{"compound": "CaNi2Al", "space_group": "P4/mmm", "method": "TM", "remark": "doubtful", "Fermi velocity averaged over the Fermi surface [10⁵ m/s]": 3.917}
{"compound": "Na2Ta3S8", "space_group": "C2/m, monoclinic", "method": "r²SCAN", "formation energy from the elements [eV/atom]": -1.2}
{"compound": "AgNb2Se2S4", "space_group": "C2/m, monoclinic", "method": "r2SCAN+rVV10", "Ag 4d electron count per atom (filled states)": 9.6, "occupied Ag 4d band center relative to the Fermi level [eV]": -5.15, "Nb 4d electron count per atom (filled states)": 3.9, "Se 4p electron count per atom (filled states)": 4.3, "occupied Se 4p band center relative to the Fermi level [eV]": -3.03, "S 3p electron count per atom (filled states)": 4.4}
{"compound": "C30H28CuN8O6S2 (010) surface", "space_group": "P-1, triclinic", "system": "terminated by H (out of H2N), with C, HN (out of H2N), C, C, H, C, C, HO2, C, H, N, C, N, C2H3O, C, C2H2, C, H, H, 2 H and 2 C beneath, from the bulk band edges", "method": "HSE", "surface electron affinity [eV]": 4.6}